DFT results

Calculations on a P substitutional on Al in melt-quenched amorphous Zr₂Al₂O₇ (mean of the individual site values) with hybrid DFT (HSE06) (remark: this method missed its lab check; a learned potential made the glass) yield a vertical level above valence band (charge 0 to +1) of 0.53 eV, a vertical level below conduction band (charge 0 to +1) of 4.74 eV, a vertical level above valence band (charge -1 to 0) of 2.67 eV and a vertical level below conduction band (charge -1 to 0) of 2.56 eV.

With hybrid DFT (HSE06), we obtain for a Ti substitutional on Ta in melt-quenched amorphous Ta₂O₅ (mean of the individual site values) (remark: this method missed its lab check; a learned potential made the glass; only 1 of 6 sites gave a value) a vertical level above valence band (charge -1 to -2) of 5.13 eV, a vertical level below conduction band (charge -1 to -2) of -0.29 eV, a vertical level above valence band (charge -3 to -2) of 3.81 eV and a vertical level below conduction band (charge -3 to -2) of 1.04 eV.